DFT results

r2SCAN run on Pd5Bi3 intermetallic in Cmcm, no. 63 finished: volume-normalised absorption cross-section of a small spherical particle in water over 400–700 nm = 16 μm²/μm³, volume-normalised absorption cross-section of a small spherical particle in water over 700–1350 nm = 4.1 μm²/μm³
HSE06 run on ZrSeS in P-3m1, no. 164 finished: calculated Eg = 0.8 eV [experimental value: band gap = 1.46 eV (single crystal, n-type, approximate)]
PBEsol run on orthorhombic perovskite strontium zirconate in Pnma, no. 62, +1% biaxial strain in the (001) plane finished: lowest zone-center optical phonon frequency (negative if imaginary) = 93.42 cm-1, ⟨ε∞⟩ = 4.668, n∞ (orientational average) = 2.161
PET-OMat-S (machine-learned potential) run on Ba2AgIn4Al3 in P-4m2 finished: volume per atom = 27 Å3/atom
r2SCAN+U run on Cs2CrIF6 in I4/mmm, no. 139 finished: convex hull distance ΔE_hull = 119 meV per atom, D_calc = 4.38 g/cc, heat of formation with spin-orbit effects included = -2.591 eV atom⁻¹
HSE06+D3(BJ) run on ZrTiS6 in Pm finished: calculated Eg = 1.4 eV
r2SCAN run on ZrAu2Zn2 intermetallic in Cmcm, no. 63 finished: reflectance at a wavelength of 450 nm = 48 %, reflectance at a wavelength of 550 nm = 54 %, reflectance at a wavelength of 633 nm = 54 %, reflectance at a wavelength of 650 nm = 53 %
PBEsol+DMFT run on palladium manganese nickel sulfide (Pd6MnNiS8) in P2/m, no. 10, +0.5% uniaxial strain along [100] finished: largest persistent d-electron local moment in the paramagnet = 4.109 Bohr magnetons, max. d-shell μ_inst = 4.204 Bohr magnetons
HSE06 run on Ca2La2In2N in I41/amd finished: net magnetic moment μ = 0.0 Bohr magnetons per atom
r2SCAN run on Tl3SbS3 in R3m, no. 160 (remark: signs depend on the cell's orientation) finished: NLO coefficient d33 = 29.8 pm/V, NLO coefficient d22 = -9.58 pm/V, NLO coefficient d31 = -8.88 pm/V
r2SCAN run on La8AuAl2 intermetallic in C2/m, no. 12 finished: Fermi-level DOS projected onto La 5d orbitals (per eV per La atom) = 0.83, Fermi-level DOS projected onto La 4f orbitals (per eV per La atom) = 0.10, Fermi-level DOS projected onto Au 5d orbitals (per eV per Au atom) = 0.081, Fermi-level DOS projected onto Al 3p orbitals (per eV per Al atom) = 0.26
r2SCAN+rVV10 run on ZrGeCl6 in C2/m, no. 12 finished: effective electron mass at 2° to the [101] direction = 0.65 m_e, me* along b = 7.7 m_e, effective electron mass at 2° to the [10−1] direction = 7.8 m_e
r2SCAN+rVV10 run on C11H10CuN4O5 in P-1, no. 2 finished: n(N 2p) per atom summed over filled states = 3.7, occupied N 2p band center relative to the valence band maximum = -4.96 eV, n(H 1s) per atom summed over filled states = 0.6, occupied H 1s band center relative to the valence band maximum = -6.55 eV
r2SCAN run on manganese aluminum silicide (Mn2AlSi) in Pmmm, no. 47 finished: fractional change in magnetic moment per fractional change in volume = 1.13, modulus of hydrostatic compression = 114 GPa
PET-OMat-S (machine-learned potential) run on Fe3Pt4In intermetallic in Pmmm, no. 47 (remark: without LO-TO splitting) finished: top zone-centre optical mode = 215 cm-1
r2SCAN+rVV10 run on Tb2SnI2 in R-3m finished: n(I 5p) per atom summed over filled states = 5.3, occupied I 5p band center relative to the valence band maximum = -3.98 eV